Computed values

AgRhF5 in No. 15 was studied in r2SCAN meta-GGA, where its elastic modulus c46 equals 1.2 GPa.